{"compound": "KAsTe₂", "space_group": "R3̄m, No. 166", "method": "r2SCAN+rVV10", "unit cell volume (hexagonal axes) [Å³]": 380.6, "number of formula units Z": 3}
{"compound": "HfTaN2", "space_group": "P-3m1", "method": "DFT-PBEsol", "unit cell volume (4 atoms) [Å³]": 44.71, "volume per atom [Å³]": 11.18}
{"compound": "IrFeMnO₄", "space_group": "Imma, No. 74", "method": "DFT-r2SCAN", "unit cell volume (Z = 4) [Å³]": 314.2}
{"compound": "PbSn₃Au₂", "space_group": "Pn3̄m, No. 224", "method": "DFT-r2SCAN", "unit cell volume [Å³]": 312.2, "number of atoms in the cell": 12}
{"compound": "Ca2LuTaO6", "space_group": "P21/c", "method": "DFT-PBE", "unit cell volume [Å³]": 262.0, "number of atoms in the cell": 20, "volume per atom [Å³]": 13.10}
{"compound": "RhBa₆Se₂Br₃", "space_group": "C2/m, No. 12", "method": "r2SCAN+rVV10", "unit cell volume (24 atoms) [Å³]": 867.6, "volume per atom [Å³]": 36.15}
{"compound": "Li₂Ca₂SbBi", "space_group": "P6̄m2, No. 187", "method": "DFT-r2SCAN", "unit cell volume (Z = 1) [Å³]": 152.8}
{"compound": "AlAuTeSe", "space_group": "P4mm, No. 99", "method": "SevenNet-l3i5 (machine-learned potential)", "unit cell volume (Z = 2) [Å³]": 186.3, "volume per atom [Å³]": 23.29}